Simulation summary

Q: What does GGA-PBEsol give for Sc<sub>6</sub>CoIr<sub>3</sub>Sn<sub>2</sub> (I4mm)?
A: The cell volume (24 atoms) is 433.1 Å³.

Q: What does GGA-PBEsol give for BaBi<sub>3</sub> (Pm-3m)?
A: The cell volume is 129.8 Å³ and the number of atoms in the cell is 4.

Q: What does r²SCAN give for La<sub>2</sub>Th<sub>3</sub>O (C2/m)?
A: The cell volume (Z = 2) is 345.1 Å³ and the volume per atom is 28.76 Å³.

Q: What does r²SCAN give for LaIrGe<sub>3</sub> (I4mm)?
A: The cell volume is 199.9 Å³ and the number of formula units Z is 2.

Q: What does r²SCAN give for LaMg2Zn (Cmcm)?
A: The cell volume is 395.8 Å³ and the number of atoms in the cell is 16.

Task: estimate the LAK result for HfMoN (P4/nmm).
Answer: cell volume (6 atoms) 80.91 Å³

Task: estimate the GGA-PBEsol result for BeZnSeTe (P3m1).
Answer: cell volume 89.44 Å³, number of atoms in the cell 4 and volume per atom 22.36 Å³

Task: estimate the HSE06 result for AlIn<sub>2</sub>P<sub>3</sub> (P6<sub>3</sub>22).
Answer: cell volume 232.0 Å³ and number of formula units Z 2